MgFeTi(PO4)3 (R3c) by r2SCAN+U => magnetic moment 0.00 μB/formula unit
yttrium osmium silicide (Y2Os3Si) (No. 194) by r2SCAN (remark: the magnetic order is undecided) => magnetic moment 1.6 μB per formula unit
barium hafnium nitride (BaHfN2) (No. 129) by r2SCAN => total spin moment 0.00 μB/formula unit
FeO2H (P63/mmc) by r2SCAN+rVV10 => total spin moment 0.00 μB/formula unit